Calculated properties

formula	space group	system	functional	remark	M_tot per cell [Bohr magnetons]	largest atomic spin magnetic moment [Bohr magnetons]
GeBi2Se4	R3m, rhombohedral	lithium on the germanium site, 1/4 substitution	r2SCANh	doubtful	0.245	0.048